Within GGA-PBE, Ba₂RuH₆ in Fm3̄m is found to have a total magnetic moment of 0.00 μB/formula unit.